Simulation summary

1. Ag3Cu3Sn2 (Pmmm): HSE06 hybrid DFT unit cell volume 135.2 Å³, number of atoms in the cell 8, volume per atom 16.90 Å³
2. silicon(IV) selenide (I-42d): SCAN unit cell volume 313.9 Å³, number of atoms in the cell 12